Simulation summary

LDA predicts that orthorhombic AgHg2InSe2S2 [#42] has a conventional cell volume (32 atoms) of 820.2 Å³. GGA-PBE gives tetragonal LuNi2Ge2 [#139] a conventional cell volume (Z = 2) of 158.7 Å³ and a volume per atom of 15.87 Å³.